{"formula": "triclinic FeCeSi2", "sg": "P-1", "xc": "r2SCAN", "remark": "metallic, and in good metals electrons carry most of the heat", "B/G": 1.18, "v_l [km s⁻¹]": 5.59, "transverse speed of sound [km s⁻¹]": 3.52, "average speed of sound [km s⁻¹]": 3.88, "Debye temperature (Θ_D) [K]": 448, "minimum lattice thermal conductivity κ_min [W m⁻¹ K⁻¹]": 1.1}
{"formula": "monoclinic Sn4PtPd2", "sg": "C2/m", "xc": "r2SCAN", "remark": "metallic, and in good metals electrons carry most of the heat", "B/G": 3.10, "v_l [km s⁻¹]": 3.73, "transverse speed of sound [km s⁻¹]": 1.77, "average speed of sound [km s⁻¹]": 1.99, "Debye temperature (Θ_D) [K]": 214, "minimum lattice thermal conductivity κ_min [W m⁻¹ K⁻¹]": 0.53}
{"formula": "tetragonal GaNi2Zr2Sb", "sg": "I-42d", "xc": "r2SCAN", "B/G": 1.67, "v_l [km s⁻¹]": 5.69, "transverse speed of sound [km s⁻¹]": 3.28, "average speed of sound [km s⁻¹]": 3.65, "Debye temperature (Θ_D) [K]": 414, "minimum lattice thermal conductivity κ_min [W m⁻¹ K⁻¹]": 0.99}
{"formula": "monoclinic Y6AsTe2Se3", "sg": "C2/m", "xc": "r2SCAN+rVV10", "remark": "metallic, and in good metals electrons carry most of the heat", "B/G": 1.89, "v_l [km s⁻¹]": 4.65, "transverse speed of sound [km s⁻¹]": 2.59, "average speed of sound [km s⁻¹]": 2.89, "Debye temperature (Θ_D) [K]": 292, "minimum lattice thermal conductivity κ_min [W m⁻¹ K⁻¹]": 0.63}
{"formula": "monoclinic Bi2In2Au3", "sg": "C2/m", "xc": "r2SCAN+rVV10", "remark": "metallic, and in good metals electrons carry most of the heat", "B/G": 4.73, "v_l [km s⁻¹]": 2.45, "transverse speed of sound [km s⁻¹]": 1.00, "average speed of sound [km s⁻¹]": 1.13, "Debye temperature (Θ_D) [K]": 116, "minimum lattice thermal conductivity κ_min [W m⁻¹ K⁻¹]": 0.29}
{"formula": "hexagonal Al3ZnCa3Si2", "sg": "P-62m", "xc": "r2SCAN", "remark": "metallic, and in good metals electrons carry most of the heat", "B/G": 1.41, "v_l [km s⁻¹]": 6.53, "transverse speed of sound [km s⁻¹]": 3.94, "average speed of sound [km s⁻¹]": 4.35, "Debye temperature (Θ_D) [K]": 475, "minimum lattice thermal conductivity κ_min [W m⁻¹ K⁻¹]": 1.1}
{"formula": "tetragonal Sn4TaTi", "sg": "I4/mcm", "xc": "r2SCAN", "remark": "metallic, and in good metals electrons carry most of the heat", "B/G": 2.08, "v_l [km s⁻¹]": 4.29, "transverse speed of sound [km s⁻¹]": 2.32, "average speed of sound [km s⁻¹]": 2.59, "Debye temperature (Θ_D) [K]": 273, "minimum lattice thermal conductivity κ_min [W m⁻¹ K⁻¹]": 0.62}
{"formula": "monoclinic Bi2TaTi8", "sg": "C2/m", "xc": "r2SCAN", "remark": "metallic, and in good metals electrons carry most of the heat", "B/G": 2.05, "v_l [km s⁻¹]": 4.80, "transverse speed of sound [km s⁻¹]": 2.61, "average speed of sound [km s⁻¹]": 2.92, "Debye temperature (Θ_D) [K]": 328, "minimum lattice thermal conductivity κ_min [W m⁻¹ K⁻¹]": 0.80}
{"formula": "MgIr3B2", "sg": "P6/mmm", "xc": "r2SCAN", "remark": "metallic, and in good metals electrons carry most of the heat", "B/G": 1.98, "v_l [km s⁻¹]": 5.65, "transverse speed of sound [km s⁻¹]": 3.10, "average speed of sound [km s⁻¹]": 3.46, "Debye temperature (Θ_D) [K]": 440, "minimum lattice thermal conductivity κ_min [W m⁻¹ K⁻¹]": 1.2}
{"formula": "tetragonal CoMnScSi2", "sg": "I-4m2", "xc": "r2SCAN", "remark": "metallic, and in good metals electrons carry most of the heat", "B/G": 1.81, "v_l [km s⁻¹]": 7.00, "transverse speed of sound [km s⁻¹]": 3.94, "average speed of sound [km s⁻¹]": 4.39, "Debye temperature (Θ_D) [K]": 539, "minimum lattice thermal conductivity κ_min [W m⁻¹ K⁻¹]": 1.4}
{"formula": "tetragonal CuPd2Fe", "sg": "I4/mmm", "xc": "r2SCAN", "remark": "metallic, and in good metals electrons carry most of the heat", "B/G": 2.64, "v_l [km s⁻¹]": 5.16, "transverse speed of sound [km s⁻¹]": 2.59, "average speed of sound [km s⁻¹]": 2.90, "Debye temperature (Θ_D) [K]": 363, "minimum lattice thermal conductivity κ_min [W m⁻¹ K⁻¹]": 1.0}
{"formula": "C12H14Cl2", "sg": "P21/c", "xc": "r2SCAN+rVV10", "B/G": 1.76, "v_l [km s⁻¹]": 3.88, "transverse speed of sound [km s⁻¹]": 2.21, "average speed of sound [km s⁻¹]": 2.45, "Debye temperature (Θ_D) [K]": 349, "minimum lattice thermal conductivity κ_min [W m⁻¹ K⁻¹]": 1.1}
{"formula": "tetragonal Mn2HfB2", "sg": "I4/mmm", "xc": "r2SCAN", "remark": "metallic, and in good metals electrons carry most of the heat", "B/G": 1.31, "v_l [km s⁻¹]": 6.25, "transverse speed of sound [km s⁻¹]": 3.84, "average speed of sound [km s⁻¹]": 4.24, "Debye temperature (Θ_D) [K]": 570, "minimum lattice thermal conductivity κ_min [W m⁻¹ K⁻¹]": 1.6}
{"formula": "monoclinic NbBi2AgO6", "sg": "P2_1/c", "xc": "r2SCAN", "B/G": 1.86, "v_l [km s⁻¹]": 4.02, "transverse speed of sound [km s⁻¹]": 2.25, "average speed of sound [km s⁻¹]": 2.50, "Debye temperature (Θ_D) [K]": 304, "minimum lattice thermal conductivity κ_min [W m⁻¹ K⁻¹]": 0.79}
{"formula": "monoclinic C10H10Li2O8S2", "sg": "P2_1/c", "xc": "r2SCAN+rVV10", "B/G": 2.92, "v_l [km s⁻¹]": 4.57, "transverse speed of sound [km s⁻¹]": 2.22, "average speed of sound [km s⁻¹]": 2.49, "Debye temperature (Θ_D) [K]": 343, "minimum lattice thermal conductivity κ_min [W m⁻¹ K⁻¹]": 1.1}
{"formula": "rhombohedral W8Zr3Hf", "sg": "R3m", "xc": "r2SCAN", "remark": "metallic, and in good metals electrons carry most of the heat", "B/G": 2.37, "v_l [km s⁻¹]": 4.93, "transverse speed of sound [km s⁻¹]": 2.56, "average speed of sound [km s⁻¹]": 2.87, "Debye temperature (Θ_D) [K]": 323, "minimum lattice thermal conductivity κ_min [W m⁻¹ K⁻¹]": 0.80}